crystal, space group, case, method, remark, result, expt.
NiNb₃S₆, #182, -, r²SCAN+rVV10, -, site magnetic moment (max.) 1.18 μB; magnetisation μ0M 0.00 T; abs(P(EF)) 0.00 %; magnetic energy difference ΔE = E_other − EFM (lowest-energy other order) -15 meV per magnetic atom, -
nissonite (Cu₂Mg₂(PO₄)₂(OH)₂·5H₂O), -, -, r²SCAN+rVV10, -, "bandgap pressure coefficient αP 19.8 meV/GPa; calculated band gap volume deformation potential -1.44 eV; calculated hydrostatic deformation potential of the lowest direct gap (dE/d ln V) -1.44 eV; volume dependence of the magnetic moment, ∂ln m/∂ln V 0.05; K 72.7 GPa", -
C₆H₁₄Cl₂N₈Sn, #14, -, r²SCAN + spin-orbit coupling, -, valence-band spin-splitting energy 0.00 meV; coefficient α of the SOC-induced valence-band spin splitting 0.00 eV Å; conduction-band spin splitting 0.00 meV; conduction-band spin-splitting coefficient α 0.00 eV Å, -
Bi₂CuAlS₅, #36, -, r²SCAN, -, atomic volume 22.1 Å³/atom, -
ZrAs₂, #129, -, r²SCAN, -, CIE L* 79; a* -1; CIE 1976 b* coordinate 3; chroma C* 3, -
LiCu₂VSe₄, #111, -, r²SCAN, -, effective mass of electrons 3.10 m₀, -
V₂O₅, #40, -, r²SCAN, -, enthalpy of formation -2.47 eV/atom, V2O5 (Pmmn): formation enthalpy -1551.3 kJ/mol (298 K)
PaRuIn, C2/m, -, r²SCAN, -, CIE L* 75; a* 0.00; CIE 1976 b* coordinate -1; chroma C* 1, -
Al5InAs6, P-31m, -3% uniaxial strain along [1-100], GGA-PBEsol, -, lowest zone-center optical phonon frequency (negative if imaginary) 61.11 1/cm, -
Mg₂AgO₆I, #146, ordered R3 structure with 88% unlike-atom pairs, HSE06, doubtful: it includes the strain energy of another functional's geometry, energy relative to the R3 ordering with 100% unlike pairs 15.82 meV atom⁻¹, -
Li₂Mn(SO₄)₂·2H₂O, #14, -, r²SCAN+U+rVV10, -, hole effective mass at 2° from the a axis 20 m₀, -
C₁₄H₁₆O₄S, #2, -, r²SCAN+rVV10, -, S 3p PDOS per atom integrated over occupied states 3.8; centre of gravity of the occupied S 3p states with respect to the top of the valence band -3.31 eV, -
CuPt2F12, P-1, -, r²SCAN+U+rVV10, -, Cu magnetic moment 0.85 μB; Pt magnetic moment 0.34 μB, -
HfNi₅Pt₆, #65, -, r²SCAN + spin-orbit coupling, -, magnetic anisotropy constant K 3.11 MJ/m³; E_MAE 0.64 meV per magnetic atom; μ₀H_K 21 T; magnetic hardness parameter κ 5.40; theoretical maximum energy product 27 kJ/m³; total spin magnetisation (μ₀M_spin) 0.37 T, -
Sc₆GaSb₂, #189, -, r²SCAN, -, modulus of the antimony nuclear quadrupole coupling e²Qq/h 18.4 MHz; highest Sb NQR frequency 5.51 MHz, -
Ni₂AuCd, #123, -, GGA-PBEsol, -, "elastic constant C33 170.0 GPa; elastic constant C44 102.7 GPa; Poisson's ratio (Voigt–Reuss–Hill average) 0.376; longitudinal wave velocity of the polycrystalline aggregate 4.220 km s⁻¹; speed of sound (shear waves, polycrystal) 1.879 km s⁻¹; elastic Debye temperature θD 262.3 K", -
SrSnS₃(1 0 1) surface, #62, "outermost layer S, subsurface Sr, from the bulk band edges", r²SCAN, -, surface electron affinity χ 4.76 eV, -
CaSnS₂, #11, p-type carriers, r²SCAN + spin-orbit coupling, "The undoped crystal's own electrons and holes change the coefficient by 10 μV/K or more up to 10¹⁸ per cm³ at 900 K, and the second set's often at heavier doping and lower temperature too. Those values hang on the gap, and on giving electrons and holes the same relaxation time. r2SCAN usually makes a gap too narrow. HSE06 gives these bands a gap of 0.81 eV", S at carrier concentration 1e+18 cm⁻³ and T = 300 K 370 μV K⁻¹; S at carrier concentration 1e+19 cm⁻³ and T = 300 K 174 μV K⁻¹; S at carrier concentration 1e+20 cm⁻³ and T = 300 K 29 μV K⁻¹, -
InTiMoO6, P42nm, -, r²SCAN+U, -, mean Mo spin magnetic moment including the spin polarization it induces 1 μB, -
VPt₂Se₄Te₂, #12, -, optB88-vdW, -, density of electronic states g(E) within roughly 0.4 eV on either side of the Fermi level 0.529 states/eV per atom; spin polarization near EF 51.32 %; maximum site-projected spin moment 1.792 μB, -
CuMgPtO₄, #74, -, r²SCAN, -, conduction-band density-of-states effective mass 7.8 m₀; conduction-band effective DOS at 300 K 5.5e+20 cm^-3; energy distance to the next-lowest conduction band with the same spin orientation 0.05 eV; mh* 4.8 m₀; valence-band density-of-states effective mass 4.5 m₀; NV (300 K) 2.4e+20 cm^-3, -
Sr₂CuZn₂, #12, -, r²SCAN, -, average Bader volume per Sr atom 22.3 Å^3; average Bader volume per Cu atom 26.1 Å^3; average Bader volume per Zn atom 31.1 Å^3, -
CsHgF₆, #12, -, r²SCAN, -, effective mass mn* for electrons 9° away from the a axis 8.2 m₀; electron effective mass me* along the b direction 14 m₀; electron effective mass at 9° from the normal to the ab plane 24 m₀, -
AgSbSeS, #123, -, r²SCAN, -, principal component of the electric field gradient at the selenium site 20.4 ×10²¹ V/m²; Se-site field-gradient asymmetry parameter 0.00; principal component of the electric field gradient at the sulfur site -11.3 ×10²¹ V/m²; S-site field-gradient asymmetry parameter 0.00; modulus of the sulfur nuclear quadrupole coupling e²Qq/h 19.0 MHz; highest S NQR frequency 9.51 MHz, -